LaRuNAs [P4/nmm]
functional: PET-OMat-S (machine-learned potential)
unit-cell volume (8 atoms): 140.1 Å³

MnFe3 [P4/mmm]
functional: PBE
unit-cell volume (Z = 1): 45.31 Å³

Ta<sub>2</sub>NiIrPt<sub>2</sub>Zn<sub>2</sub> [C222]
functional: r2SCAN+rVV10
unit-cell volume (Z = 2): 231.7 Å³
volume per atom: 14.48 Å³

rock-salt calcium selenide [Fm-3m]
functional: PBEsol
unit-cell volume (8 atoms): 202.9 Å³

Ag<sub>2</sub>CdSnS<sub>4</sub> [Ama2]
functional: SevenNet-l3i5 (machine-learned potential)
unit-cell volume (Z = 4): 812.9 Å³

Sr<sub>3</sub>MgAg<sub>2</sub> [P4/mmm]
functional: r²SCAN
unit-cell volume (Z = 1): 191.7 Å³

Ba<sub>3</sub>Fe<sub>2</sub>PbO<sub>9</sub> [P-3m1]
functional: SevenNet-l3i5 (machine-learned potential)
unit-cell volume (15 atoms): 212.8 Å³
volume per atom: 14.19 Å³

B<sub>4</sub>P<sub>2</sub>AsSb [Cm]
functional: GFN1-xTB (tight binding)
unit-cell volume: 213.1 Å³
number of formula units Z: 2

H<sub>4</sub>NF [P-43m]
functional: SevenNet-0+D3(BJ) (machine-learned potential)
unit-cell volume (6 atoms): 32.57 Å³
volume per atom: 5.428 Å³

Rb<sub>2</sub>SeS<sub>4</sub> [C2]
functional: HSE06+D3
unit-cell volume: 1683 Å³
number of formula units Z: 8

Zr<sub>2</sub>B [Cmcm]
functional: r²SCAN
unit-cell volume: 202.4 Å³
number of formula units Z: 4

CsTe<sub>2</sub>O<sub>6</sub> [Fd-3m]
functional: PBE
unit-cell volume (72 atoms): 1183 Å³
volume per atom: 16.43 Å³

SnICl [P2<sub>1</sub>/c]
functional: rev-vdW-DF2
unit-cell volume: 381.7 Å³
number of formula units Z: 4

MgPt3 [Pm-3m]
functional: r²SCAN
unit-cell volume: 61.04 Å³
number of formula units Z: 1

PtNiCu<sub>2</sub>Al<sub>4</sub> [Pmmm]
functional: MACE-MPA-0 (machine-learned potential)
remark: doubtful: it relaxed to a cell whose proportions differ from the given one's by over 8%
unit-cell volume: 106.3 Å³
number of formula units Z: 1

Pt<sub>2</sub>Au [Fmmm]
functional: MACE-MPA-0 (machine-learned potential)
unit-cell volume (Z = 4): 197.6 Å³